Crystal, Space group, System, Theory, Remark, Result
cubic perovskite BaRuO3, Pm-3m, at 300 K, r2SCAN, "metallic, and in good metals electrons carry most of the heat; the lattice part leaves out scattering by electrons, so may be too high", phononic part of the thermal conductivity 7.5 W/(m K); lattice thermal conductivity without isotope scattering 7.6 W/(m K); phonon thermal conductivity κph in grains of size 100 nm 5.5 W/(m K); phonon thermal diffusivity Dph 2.8 mm²/s; isochoric heat capacity per unit volume 2.70 MJ/(m³ K); specific-heat-weighted anharmonic phonon linewidth in percent of frequency 2.8
MgGa2SnN4, I-42m, temp. 300 K, r2SCAN, -, phononic part of the thermal conductivity 68 W/(m K); lattice thermal conductivity without isotope scattering 76 W/(m K); phonon thermal conductivity κph in grains of size 100 nm 20 W/(m K); phonon thermal diffusivity Dph 29 mm²/s; isochoric heat capacity per unit volume 2.37 MJ/(m³ K); specific-heat-weighted anharmonic phonon linewidth in percent of frequency 0.41
CoFeTa4O12, Cmmm, temp. 300 K, r²SCAN+U, -, "κph ∥ a 6.7 W/(m K); κL,b 6.1 W/(m K); lattice thermal conductivity along [001] 5.5 W/(m K)"
ScTaO4, Pnc2, temp. 600 K, r2SCAN, -, phononic part of the thermal conductivity 4.7 W/(m K); lattice thermal conductivity without isotope scattering 4.7 W/(m K); phonon thermal conductivity κph in grains of size 100 nm 3.6 W/(m K); phonon thermal diffusivity Dph 1.4 mm²/s; isochoric heat capacity per unit volume 3.27 MJ/(m³ K); specific-heat-weighted anharmonic phonon linewidth in percent of frequency 3.8
SrCaCdP2, Cmc21, at 300 K, r²SCAN+rVV10, -, "κph ∥ a 3.7 W/(m K); κL,b 2.1 W/(m K); lattice thermal conductivity along [001] 2.3 W/(m K)"
KMgMnCl6, C2/c, temp. 300 K, r²SCAN+U+rVV10, -, phononic part of the thermal conductivity 0.85 W/(m K); lattice thermal conductivity without isotope scattering 0.85 W/(m K); phonon thermal conductivity κph in grains of size 100 nm 0.79 W/(m K); phonon thermal diffusivity Dph 0.58 mm²/s; isochoric heat capacity per unit volume 1.47 MJ/(m³ K); specific-heat-weighted anharmonic phonon linewidth in percent of frequency 6.6
Na3Co2SbO6, C2/m, temp. 300 K, r²SCAN+U, -, "κph ∥ a 8.8 W/(m K); κL,b 7.9 W/(m K); lattice thermal conductivity along [001] 5.7 W/(m K)"
Ba7Br2Cl12, P-6, at 300 K, r²SCAN+rVV10, -, "κph ∥ a 0.40 W/(m K); κL,b 0.40 W/(m K); lattice thermal conductivity along [001] 0.54 W/(m K)"
MnInAlTe4, I-4, at 300 K, r²SCAN+rVV10, -, "κph ∥ a 3.1 W/(m K); κL,b 3.1 W/(m K); lattice thermal conductivity along [001] 4.4 W/(m K)"
InGa2F9, P321, temp. 600 K, r2SCAN, -, "κph ∥ a 1.8 W/(m K); κL,b 1.8 W/(m K); lattice thermal conductivity along [001] 3.0 W/(m K)"
MnCrVSe4, Cm, temp. 600 K, r2SCAN, "metallic, and in good metals electrons carry most of the heat; the lattice part leaves out scattering by electrons, so may be too high", phononic part of the thermal conductivity 1.6 W/(m K); lattice thermal conductivity without isotope scattering 1.6 W/(m K); phonon thermal conductivity κph in grains of size 100 nm 1.4 W/(m K); phonon thermal diffusivity Dph 0.81 mm²/s; isochoric heat capacity per unit volume 2.02 MJ/(m³ K); specific-heat-weighted anharmonic phonon linewidth in percent of frequency 3.9
ordered BeSn0.5Si0.5As2, I-4, temp. 300 K, r2SCAN, -, "κph ∥ a 37 W/(m K); κL,b 37 W/(m K); lattice thermal conductivity along [001] 30 W/(m K)"
Ca2AsI, R-3m, temp. 300 K, r²SCAN+rVV10, -, phononic part of the thermal conductivity 2.5 W/(m K); lattice thermal conductivity without isotope scattering 2.5 W/(m K); phonon thermal conductivity κph in grains of size 100 nm 2.0 W/(m K); phonon thermal diffusivity Dph 1.9 mm²/s; isochoric heat capacity per unit volume 1.31 MJ/(m³ K); specific-heat-weighted anharmonic phonon linewidth in percent of frequency 2.0
MgGa2TeSe3, P1, temp. 600 K, r²SCAN+rVV10, -, "κph ∥ a 2.5 W/(m K); κL,b 2.5 W/(m K); lattice thermal conductivity along [001] 3.4 W/(m K)"
BaZr2O5, C2/m, temp. 300 K, r2SCAN, -, phononic part of the thermal conductivity 1.8 W/(m K); lattice thermal conductivity without isotope scattering 1.8 W/(m K); phonon thermal conductivity κph in grains of size 100 nm 1.6 W/(m K); phonon thermal diffusivity Dph 0.84 mm²/s; isochoric heat capacity per unit volume 2.18 MJ/(m³ K); specific-heat-weighted anharmonic phonon linewidth in percent of frequency 4.9
FeP3O11, C2/c, temp. 600 K, r²SCAN+U, -, phononic part of the thermal conductivity 1.5 W/(m K); lattice thermal conductivity without isotope scattering 1.5 W/(m K); phonon thermal conductivity κph in grains of size 100 nm 1.4 W/(m K); phonon thermal diffusivity Dph 0.57 mm²/s; isochoric heat capacity per unit volume 2.63 MJ/(m³ K); specific-heat-weighted anharmonic phonon linewidth in percent of frequency 4.6
saltonseaite (K3NaMnCl6), -, temp. 300 K, r²SCAN+U+rVV10, -, phononic part of the thermal conductivity 0.86 W/(m K); lattice thermal conductivity without isotope scattering 0.86 W/(m K); phonon thermal conductivity κph in grains of size 100 nm 0.78 W/(m K); phonon thermal diffusivity Dph 0.56 mm²/s; isochoric heat capacity per unit volume 1.54 MJ/(m³ K); specific-heat-weighted anharmonic phonon linewidth in percent of frequency 5.2
AgGaGeO4, I-4, at 300 K, r2SCAN, -, "κph ∥ a 2.7 W/(m K); κL,b 2.7 W/(m K); lattice thermal conductivity along [001] 2.1 W/(m K)"
MoO2-type TcO2, -, temp. 300 K, r2SCAN, -, "κph ∥ a 28 W/(m K); κL,b 36 W/(m K); lattice thermal conductivity along [001] 29 W/(m K)"
Cu3TaTeS3, R3m, at 600 K, r2SCAN, -, "κph ∥ a 2.0 W/(m K); κL,b 2.0 W/(m K); lattice thermal conductivity along [001] 2.0 W/(m K)"
CuMnCrS4, Imma, temp. 300 K, r2SCAN, "metallic, and in good metals electrons carry most of the heat; the lattice part leaves out scattering by electrons, so may be too high", phononic part of the thermal conductivity 15 W/(m K); lattice thermal conductivity without isotope scattering 15 W/(m K); phonon thermal conductivity κph in grains of size 100 nm 6.1 W/(m K); phonon thermal diffusivity Dph 6.8 mm²/s; isochoric heat capacity per unit volume 2.16 MJ/(m³ K); specific-heat-weighted anharmonic phonon linewidth in percent of frequency 0.98
BiCuO2, P21/m, temp. 600 K, r²SCAN+rVV10, -, phononic part of the thermal conductivity 2.6 W/(m K); lattice thermal conductivity without isotope scattering 2.6 W/(m K); phonon thermal conductivity κph in grains of size 100 nm 2.0 W/(m K); phonon thermal diffusivity Dph 1.0 mm²/s; isochoric heat capacity per unit volume 2.51 MJ/(m³ K); specific-heat-weighted anharmonic phonon linewidth in percent of frequency 7.5
Ag3Hg2In3Te8, P-4, at 300 K, r²SCAN+rVV10, -, phononic part of the thermal conductivity 0.68 W/(m K); lattice thermal conductivity without isotope scattering 0.68 W/(m K); phonon thermal conductivity κph in grains of size 100 nm 0.50 W/(m K); phonon thermal diffusivity Dph 0.56 mm²/s; isochoric heat capacity per unit volume 1.20 MJ/(m³ K); specific-heat-weighted anharmonic phonon linewidth in percent of frequency 5.5
Zn4MnTe5, I-4, temp. 300 K, r²SCAN+rVV10, -, phononic part of the thermal conductivity 14 W/(m K); lattice thermal conductivity without isotope scattering 14 W/(m K); phonon thermal conductivity κph in grains of size 100 nm 4.4 W/(m K); phonon thermal diffusivity Dph 9.9 mm²/s; isochoric heat capacity per unit volume 1.39 MJ/(m³ K); specific-heat-weighted anharmonic phonon linewidth in percent of frequency 1.1